Calculated properties

Compound & Symmetry & System & Theory & Remark & Result \\
\hline
In3Sn & Pm-3m & (111) surface, 10.8 Å film & LDA & - & electron work function 4.02 eV \\
BaLa2Ir2H12Te & C2/m & - & r²SCAN & - & modulus of elasticity in shear 34 GPa; elastic modulus (E) 83 GPa \\
monoclinic La3NOS2 & C2/m & (110) surface plane, film 7.8 angstroms in thickness & GGA-PBEsol & - & theoretical Eg 2.00 eV \\
tetragonal PbIF & P4/nmm & - & r2SCAN+rVV10 & - & theoretical single-layer band gap 2.73 eV; theoretical Eg,dir (monolayer) 3.13 eV; theoretical Eg (monolayer, with SOC) 2.23 eV \\
tetragonal Sc2Zn2Sn intermetallic & P4/mbm & - & r²SCAN & - & unscreened plasma energy of the conduction electrons 3.00 eV; lowest volume plasmon energy Ep 13.98 eV; localized surface plasmon resonance quality factor −ε1/ε2 at 633 nm 0.01; solar absorptance αs (opaque) 45 %; daylight transmittance of a 10 nm film 24 %; hyperbolic window width 0.00 eV \\
orthorhombic CsCuO (cesium copper oxide) & Cmcm & - & r2SCAN + spin-orbit coupling & The undoped crystal's own electrons and holes change the coefficient by 10 μV/K or more up to 10¹⁸ per cm³ at 900 K, and the second set's often at heavier doping and lower temperature too. Those values hang on the gap, and on giving electrons and holes the same relaxation time. r2SCAN usually makes a gap too narrow. HSE06 gives these bands a gap of 2.20 eV & intrinsic Saa(600 K) -842 μV K⁻¹; intrinsic Saa(900 K) -693 μV K⁻¹; intrinsic Seebeck coefficient along the b axis at 600 K -1067 μV K⁻¹; intrinsic Seebeck coefficient along the b axis at 900 K -799 μV K⁻¹; undoped c-axis Seebeck coefficient at 600 K 158 μV K⁻¹; undoped c-axis Seebeck coefficient at 900 K 125 μV K⁻¹ \\
SrOs2F11 & I4/mcm & - & r²SCAN & - & magnetization M 0.36 μ_B/atom \\
Ni3Li & I4/mmm & - & LDA & - & electronic DOS in a window of about ±0.2 eV centered on the Fermi energy 1.171 states/eV per atom; spin polarisation of the electronic states near the Fermi level -38.88 %; largest atomic spin magnetic moment 0.506 μB \\